First-principles data

Within r²SCAN+rVV10, NH4(HF)4F in I41/a, #88 is found to have a maximum phonon wavenumber of 3444 cm⁻¹, a highest zone-centre LO frequency of 3444 cm⁻¹, an average phonon frequency ⟨ω⟩ of 1082 cm⁻¹, a Debye characteristic temperature from the first moment of the phonon spectrum of 2075 K, a width of the widest forbidden frequency range between phonon bands of 1209 cm⁻¹ and a vibrational energy at 0 K of 201.2 meV per atom.
Within DFT (r2SCAN), AgWO4 in P2/c, #13 (remark: has imaginary modes; may be too low, without LO-TO splitting) is found to have a maximum phonon wavenumber of 860 cm⁻¹.
NiSnF4 in P-1, #2 was studied in r²SCAN+U, where its maximum phonon wavenumber equals 515 cm⁻¹, its highest zone-centre LO frequency equals 510 cm⁻¹, its average phonon frequency ⟨ω⟩ equals 238 cm⁻¹, its Debye characteristic temperature from the first moment of the phonon spectrum equals 457 K, its width of the widest forbidden frequency range between phonon bands equals 0 cm⁻¹ and its vibrational energy at 0 K equals 44.3 meV per atom.
CdZnSn2As4 in I-4, #82 was studied in r²SCAN+rVV10 (remark: may be too low, without LO-TO splitting), where its maximum phonon wavenumber equals 236 cm⁻¹.